Calculations on Ga3AlSbAs3 in P3m1, No. 156 with DFT-PBEsol yield a mean atomic volume of 24.2 Å3/atom.
Calculations on Ir2AlGa in Fm-3m, No. 225 with PET-MAD-S 1.6 (machine-learned potential) yield a formation energy per atom of -0.74 eV/atom.
With r²SCAN+rVV10, we obtain for C12H11N3O2 in P-1, No. 2 a slope of Eg versus pressure of -53.5 meV/GPa, a computed hydrostatic deformation potential of the gap (dE_g/dlnV) of 0.59 eV, a computed change in the smallest direct energy gap per unit volumetric strain of 0.68 eV and a hydrostatic bulk modulus of 11.1 GPa.
With DFT (r2SCAN), we obtain for MgZn3S4 in Pm, No. 6 an average energy of the polar longitudinal-optic modes of 44 meV.